Calculated properties

DFT-HSE06 run on diamond cubic Si [Fd-3m], C on Si's site next to interstitial Na finished: binding energy of the complex for (C_{Si}–Na_{i})⁺¹ from C_{Si}⁰ + Na_{i}⁺¹ (positive means attraction) = -0.41 eV
DFT-r2SCAN run on CrInMnSe3 [Cmcm] finished: magnetisation μ_0M = 0.13 T, spin polarization at E_F = 22 %
r²SCAN+U run on NiV2O10P2 [P2_1/c] finished: net magnetization = 0.00 μB/atom
DFT-r2SCAN run on Ga3B4As7 [R3m] finished: lowest zone-center optical phonon frequency (negative if imaginary) = 45.89 cm-1, average κ_L at room temperature = 38.44 W/m-K, lattice thermal conductivity κ_⊥ (normal to c) at room temperature = 46.64 W/m-K, phonon thermal conductivity along the c-axis at room temperature = 22.05 W/m-K, average lattice thermal conductivity of the isotopically pure crystal at room temperature = 39.65 W/m-K
r²SCAN+rVV10 run on F-43m SiGe(110) on P-4m2 AlGaAs2(100) [zincblende (110)] (remark: not checked against measurements) finished: valence-band edge of SiGe above that of AlGaAs2 = 0.62 eV, conduction-band edge of SiGe above that of AlGaAs2 = -0.07 eV
r²SCAN with spin–orbit coupling run on Zr3WN6 [Cmc21], electrons finished: Seebeck coefficient at 900 K and a carrier concentration of 1e+18 cm⁻³ = -727 μV/K, Seebeck coefficient at 900 K and a carrier concentration of 1e+19 cm⁻³ = -529 μV/K, Seebeck coefficient at 900 K and a carrier concentration of 1e+20 cm⁻³ = -333 μV/K, Seebeck coefficient at 900 K and a carrier concentration of 1e+21 cm⁻³ = -152 μV/K
DFT-r2SCAN run on In3Cu [P2_1/m] finished: electric field gradient V_zz at Cu = 0.94 ×10²¹ V/m², EFG asymmetry parameter η at the Cu site = 0.45, abs(C_Q) for Cu = 5.01 MHz, position of the highest-frequency peak in the copper NQR spectrum = 2.59 MHz
DFT-r2SCAN run on PrSr2SbO6 [P2_1/c] finished: mean Sr on-site force constant = 105 N/m, mean Pr on-site force constant = 242 N/m, mean Sb on-site force constant = 564 N/m, mean O on-site force constant = 172 N/m
DFT-r2SCAN run on Ba6Pt3Ag [P21/m] finished: Ba-5d N(E_F) per eV per Ba atom = 0.67, Pt-5d N(E_F) per eV per Pt atom = 0.055, Ag-4d N(E_F) per eV per Ag atom = 0.019
DFT-r2SCAN run on Al4PdIrY2 [Amm2] finished: number of 3p electrons per aluminum atom in filled states = 2.2, Al 3p-band center vs. E_F (occupied states) = -2.89 eV
DFT-r2SCAN run on SnAuPdSb [P3m1] finished: formation energy = -0.28 eV atom⁻¹
DFT-PBEsol run on Cu2YMg [Fm-3m] finished: lowest zone-center optical phonon frequency (negative if imaginary) = 83.64 cm-1